Computed values

crystal	space group	method	volume of the unit cell [Å³]	number of atoms in the cell
vacancy-ordered double perovskite Rb2ZrCl6	Fm-3m, no. 225	PBEsol	1035	36